Task: estimate the r2SCAN result for Cs2HfCl4Br2 [C2/m].
Answer: volume of the conventional unit cell (Z = 2) 595.3 Å³ and volume per atom 33.07 Å³